cubic Cs₄CaU₃O₁₂ in Im3̄m, #229 by r2SCAN meta-GGA => distance to the convex hull 37 meV per atom, crystal binding energy relative to isolated atoms 5.76 eV atom⁻¹, density 7.15 g cm⁻³, energy of formation including the spin-orbit interaction -3.025 eV atom⁻¹